Computed values

formula  symmetry  theory  result
Zn7Se4S2Te  Cm  r²SCAN+D3(BJ)-ATM  unit cell volume 623.4 Å³; number of formula units Z 2
Ta2PtSn3  P2/c  r²SCAN  unit-cell volume (Z = 8) 1040 Å³